- TlLiCu2Br4 [#23]: MS2 (remark: doubtful: it includes the strain energy of another functional's geometry) formation energy per atom -0.71 eV per atom
- InAl3P3As [#25]: BEEF-vdW formation energy per atom -0.49 eV per atom
- Zr2NbVC2N2 [P2/m], 2 + 2 superlattice: r2SCAN-L (remark: doubtful: it includes the strain energy of another functional's geometry) formation energy per atom -1.06 eV per atom
- La2Co2Ga [#127]: r²SCAN formation energy per atom -0.12 eV per atom
- Hf2ZrN [#65]: GGA-PBEsol formation energy per atom -1.02 eV per atom
- Cr23C6 [#225]: optB88-vdW formation energy per atom -0.09 eV per atom; vs expt.: formation enthalpy -341 kJ/mol (298.15 K, oxygen-saturated carbide, third-law CO equilibrium)
- Ti2V2C3N [#166]: WC (remark: doubtful: it includes the strain energy of another functional's geometry) formation energy per atom -1.09 eV per atom
- InCuS [#166]: r²SCAN formation energy per atom -0.11 eV per atom
- ThRhSb [#216]: r²SCAN formation energy per atom -1.18 eV per atom
- Mg15SnNb32O96 [C2]: r²SCAN formation energy per atom -2.96 eV per atom
- CaRhCu4 [#216]: r²SCAN formation energy per atom -0.08 eV per atom
- K4Si23 [#223]: B3LYP formation energy per atom 0.07 eV per atom